BaGeO3 (P63cm) by HSE06 => unit-cell volume (Z = 6) 429.9 Å³, volume per atom 14.33 Å³
CsGaOBr2 (Pnma) by r2SCAN => cell volume 686.0 Å³, number of atoms in the cell 20
Cu2Co3 (P-3m1) by PBE => unit cell volume (5 atoms) 63.66 Å³
Pt5PbP (P4/mmm) by PBEsol => unit cell volume 113.1 Å³, number of atoms in the cell 7